We ran r²SCAN+rVV10 on P63/mmc Sr(0001) on I-42d SiO2(110) and found that its shortest interatomic distance across the interface is 2.32 Å.
We ran r²SCAN+rVV10 on an α-W(111)/cubic Si(111) stack, fit 2 and found that its shortest interatomic distance across the interface is 2.39 Å and its interface dipole potential is -0.158 eV.
We ran r²SCAN+rVV10 on Pm-3m BaMoO3(100) on R-3m TlSbTe2(10-14) and found that its shortest interatomic distance across the interface is 2.75 Å and its interface dipole potential is -1.00 eV.
When P63/mmc Co(10-11) on Pna21 BeSiN2(010) is calculated with r²SCAN+rVV10, the shortest interatomic distance across the interface is 2.00 Å and the interface dipole potential is -0.0773 eV.
We ran r²SCAN+rVV10 on a bcc Cr(111)/trigonal HfS₂(0001) stack and found that its shortest interatomic distance across the interface is 2.18 Å and its interface dipole potential is -1.43 eV.
We ran r²SCAN+rVV10 on P63/mmc V2AlC(0001) on Cmcm Ta3N5(110) and found that its shortest interatomic distance across the interface is 1.89 Å and its interface dipole potential is 0.59 eV.
When a cubic MgAl₂O₄(100)/tetragonal BaHfN₂(001) stack is calculated with r²SCAN+rVV10, the shortest interatomic distance across the interface is 1.85 Å.
When a face-centered cubic Ag(110)/orthorhombic ZrGeTe₄(010) stack is calculated with r²SCAN+rVV10, the shortest interatomic distance across the interface is 2.75 Å and the interface dipole potential is -0.375 eV.
We ran r²SCAN+rVV10 on a rhombohedral HgIn(101̄4)/tetragonal CuGaTe₂(103) stack and found that its shortest interatomic distance across the interface is 2.61 Å and its interface dipole potential is -0.490 eV.
When a tetragonal CuAl₂(101)/stannite-type Cu₂CdSnTe₄(103) stack is calculated with r²SCAN+rVV10, the shortest interatomic distance across the interface is 2.50 Å and the interface dipole potential is -0.0535 eV.
We ran r²SCAN+rVV10 on a monoclinic CoGe(100)/tetragonal GeO₂(110) stack and found that its shortest interatomic distance across the interface is 1.91 Å and its interface dipole potential is -1.17 eV.
When a tetragonal LaCuOS(001)/matlockite-type BaHBr(001) stack is calculated with r²SCAN+rVV10, the shortest interatomic distance across the interface is 2.52 Å.
We ran r²SCAN+rVV10 on an orthorhombic Ta₅B₆(010)/cubic HfN(100) stack and found that its shortest interatomic distance across the interface is 2.23 Å.
We ran r²SCAN+rVV10 on a CsCl-type ErMg(110)/cubic La₂O₃(110) stack and found that its shortest interatomic distance across the interface is 2.05 Å and its interface dipole potential is 2.71 eV.
When an α-Ta(110)/zircon-type HfSiO₄(110) stack is calculated with r²SCAN+rVV10, the shortest interatomic distance across the interface is 2.05 Å and the interface dipole potential is 0.74 eV.
When Fm-3m Pd(111) on R-3m GaGeTe(0001) is calculated with r²SCAN+rVV10, the shortest interatomic distance across the interface is 2.54 Å and the interface dipole potential is 0.96 eV.
We ran r²SCAN+rVV10 on an orthorhombic Bi₂MoO₆(120)/trigonal SiO₂(101̄0) stack and found that its shortest interatomic distance across the interface is 1.63 Å.
When a bct In(101)/cubic CeO₂(111) stack is calculated with r²SCAN+rVV10, the shortest interatomic distance across the interface is 2.24 Å and the interface dipole potential is -0.520 eV.
We ran r²SCAN+rVV10 on Cmcm BaPd(010) on F-43m InSb(110) and found that its shortest interatomic distance across the interface is 2.59 Å and its interface dipole potential is -2.13 eV.
When a NaCl-type PaN(111)/cubic SiC₂N₄(111) stack is calculated with r²SCAN+rVV10, the shortest interatomic distance across the interface is 2.36 Å and the interface dipole potential is -0.44 eV.
We ran r²SCAN+rVV10 on an antifluorite Ir₂P(110)/palmierite-type Ba₃V₂O₈(011̄2) stack and found that its shortest interatomic distance across the interface is 2.11 Å and its interface dipole potential is 1.91 eV.
When a cubic TaC(100)/rhombohedral RbLaSe₂(0001) stack is calculated with r²SCAN+rVV10, the shortest interatomic distance across the interface is 3.33 Å and the interface dipole potential is 1.26 eV.
We ran r²SCAN+rVV10 on P63/mmc Be(0001) on Fm-3m MgO(100) and found that its shortest interatomic distance across the interface is 1.57 Å and its interface dipole potential is 1.48 eV.
We ran r²SCAN+rVV10 on an α-Al(111)/orthorhombic Ag₂BaSnSe₄(001) stack, fit 3 and found that its shortest interatomic distance across the interface is 2.46 Å and its interface dipole potential is -0.553 eV.
We ran r²SCAN+rVV10 on a cubic ScSb(100)/rhombohedral Sb₂TeSe₂(0001) stack and found that its shortest interatomic distance across the interface is 3.34 Å.
When a cubic FeNi₃(100)/cubic LiCl(100) stack is calculated with r²SCAN+rVV10, the shortest interatomic distance across the interface is 2.51 Å and the interface dipole potential is 1.27 eV.
When a cubic InP(100)/kesterite-type Cu₂ZnGeTe₄(100) stack, fit 2 is calculated with r²SCAN+rVV10, the shortest interatomic distance across the interface is 2.23 Å.
When a face-centered cubic Ag(111)/rhombohedral KLaTe₂(101̄4) stack is calculated with r²SCAN+rVV10, the shortest interatomic distance across the interface is 2.95 Å and the interface dipole potential is 1.30 eV.
We ran r²SCAN+rVV10 on a cubic C(100)/tetragonal PbTiO₃(100) stack and found that its shortest interatomic distance across the interface is 1.43 Å.
We ran r²SCAN+rVV10 on P42/mnm IrO2(100) on Fd-3m MgAl2O4(110) and found that its shortest interatomic distance across the interface is 1.86 Å and its interface dipole potential is 0.797 eV.
When a face-centered cubic Au(100)/tetragonal LaOBr(001) stack is calculated with r²SCAN+rVV10, the shortest interatomic distance across the interface is 2.98 Å and the interface dipole potential is 0.862 eV.
We ran r²SCAN+rVV10 on a trigonal SiO₂(101̄0)/α-Li₂O(111) stack and found that its shortest interatomic distance across the interface is 1.61 Å.